{"compound": "Pb7ZnI16", "space_group": "C2/m", "method": "rev-vdW-DF2", "ρ [g/cc]": 5.92, "energy above the convex hull of competing phases [meV per atom]": 21}
{"compound": "Sc4Hf3Os9", "space_group": "Pm-3m", "method": "DFT-r2SCAN", "ρ [g/cc]": 15.45, "cohesive energy [eV per atom]": 7.24, "D(E_F) [per eV per atom]": 0.34}
{"compound": "TiNiSi-type LaPtSn", "space_group": "Pnma", "method": "r2SCAN+rVV10", "ρ [g/cc]": 10.51, "energy above the convex hull of competing phases [meV per atom]": 16, "cohesive energy [eV per atom]": 5.76, "D(E_F) [per eV per atom]": 0.67}
{"compound": "(NH4P)(PNH2F2)", "space_group": "Pc", "method": "r2SCAN+D4", "ρ [g/cc]": 1.69, "energy above the convex hull of competing phases [meV per atom]": 159}
{"compound": "YTa2H6", "space_group": "I4/mmm", "method": "DFT-PBEsol", "ρ [g/cc]": 9.83, "D(E_F) [per eV per atom]": 0.26}
{"compound": "Ba2FeMoO6", "space_group": "R-3m", "method": "DFT-r2SCAN", "ρ [g/cc]": 6.34, "energy above the convex hull of competing phases [meV per atom]": 39, "cohesive energy [eV per atom]": 5.68, "D(E_F) [per eV per atom]": 0.14}
{"compound": "Li4Ca3O5", "space_group": "R-3m", "method": "BEEF-vdW", "ρ [g/cc]": 2.77}
{"compound": "Mn4Al5Cr3O16", "space_group": "P2", "method": "r2SCAN+U", "ρ [g/cc]": 4.46}
{"compound": "Li3CeAl6", "space_group": "P6/mmm", "method": "DFT-PBE", "ρ [g/cc]": 2.80, "energy above the convex hull of competing phases [meV per atom]": 150, "cohesive energy [eV per atom]": 3.10, "D(E_F) [per eV per atom]": 1.01}
{"compound": "anti-Ruddlesden–Popper Ba4As2O", "space_group": "I4/mmm", "method": "DFT-r2SCAN", "ρ [g/cc]": 5.14, "energy above the convex hull of competing phases [meV per atom]": -18, "cohesive energy [eV per atom]": 4.16}
{"compound": "WFeB", "space_group": "P-62m", "system": "no spin", "method": "DFT-PBE", "ρ [g/cc]": 13.37, "cohesive energy [eV per atom]": 6.88, "D(E_F) [per eV per atom]": 0.80}
{"compound": "KNiMoF6", "space_group": "F-43m", "method": "r2SCAN+U", "ρ [g/cc]": 3.82, "energy above the convex hull of competing phases [meV per atom]": 29}
{"compound": "ZrZn2Al", "space_group": "P4/mmm", "method": "DFT-r2SCAN", "ρ [g/cc]": 6.26, "energy above the convex hull of competing phases [meV per atom]": -1, "cohesive energy [eV per atom]": 3.49, "D(E_F) [per eV per atom]": 0.30}
{"compound": "SrFe2O4", "space_group": "Ama2", "method": "DFT-r2SCAN", "ρ [g/cc]": 4.16, "cohesive energy [eV per atom]": 5.35}
{"compound": "SrNp3As3", "space_group": "R3c", "method": "DFT-PBE", "ρ [g/cc]": 9.64, "energy above the convex hull of competing phases [meV per atom]": 109, "cohesive energy [eV per atom]": 4.35, "D(E_F) [per eV per atom]": 2.49}
{"compound": "Ba2N", "space_group": "R-3m", "system": "no spin", "method": "DFT-r2SCAN", "ρ [g/cc]": 4.49, "cohesive energy [eV per atom]": 3.54, "D(E_F) [per eV per atom]": 0.579}
{"compound": "thortveitite-type Ca2As2O7", "method": "DFT-r2SCAN", "ρ [g/cc]": 3.59, "energy above the convex hull of competing phases [meV per atom]": 9, "cohesive energy [eV per atom]": 4.98}
{"compound": "Ru3OsSi4", "space_group": "R3", "method": "DFT-r2SCAN", "ρ [g/cc]": 9.58, "energy above the convex hull of competing phases [meV per atom]": -6, "cohesive energy [eV per atom]": 6.30}
{"compound": "1T-Nb2CS2", "space_group": "P-3m1", "method": "r2SCAN+rVV10", "ρ [g/cc]": 5.20, "cohesive energy [eV per atom]": 6.49, "D(E_F) [per eV per atom]": 0.152}
{"compound": "CuNbS2", "space_group": "P63/mmc", "method": "DFT-r2SCAN", "ρ [g/cc]": 5.92, "cohesive energy [eV per atom]": 4.93}
{"compound": "W2CoOs4Ir", "space_group": "Amm2", "method": "DFT-r2SCAN", "ρ [g/cc]": 20.49, "cohesive energy [eV per atom]": 7.63, "D(E_F) [per eV per atom]": 0.49}
{"compound": "NiAs-type MnSe", "method": "DFT-PBE", "ρ [g/cc]": 5.65, "cohesive energy [eV per atom]": 3.49, "lab value": "MnSe (Fm-3m): density = 5.59 g/cm³; MnSe (α, Fm-3m): cohesive energy = 697.9 kJ/mol (0 K, mass spectrometry)"}
{"compound": "SrIr2As2", "space_group": "I4/mmm", "method": "r2SCAN+rVV10", "ρ [g/cc]": 10.38, "energy above the convex hull of competing phases [meV per atom]": 19, "cohesive energy [eV per atom]": 5.34, "D(E_F) [per eV per atom]": 0.40}
{"compound": "Li3MnCuAs2", "space_group": "P6_3mc", "method": "DFT-r2SCAN", "ρ [g/cc]": 4.20, "cohesive energy [eV per atom]": 3.11}